Ga2Ni2Ca (space group I4/mmm) by r2SCAN meta-GGA -> cell volume (10 atoms) 164.3 Å³, volume per atom 16.43 Å³
B1 NaBr by PET-OMAD-S+D3(BJ) (machine-learned potential) -> cell volume (Z = 4) 196.2 Å³, volume per atom 24.52 Å³